Calculated properties

PBE gives tetragonal Tl3Ho5 (I4/mcm) a unit cell volume (Z = 4) of 901.8 Å³ and a volume per atom of 28.18 Å³.
r2SCAN+rVV10 gives cubic Hf4GeSn3 (P-43m) a unit cell volume of 260.4 Å³ and a number of atoms in the cell of 8.
r²SCAN predicts that YZrPd6 (P63/mmc) has a unit cell volume (Z = 2) of 265.1 Å³ and a volume per atom of 16.57 Å³.
PBEsol gives BaPd3Ni2 (P6/mmm) a unit cell volume of 102.3 Å³, a number of formula units Z of 1 and a volume per atom of 17.05 Å³.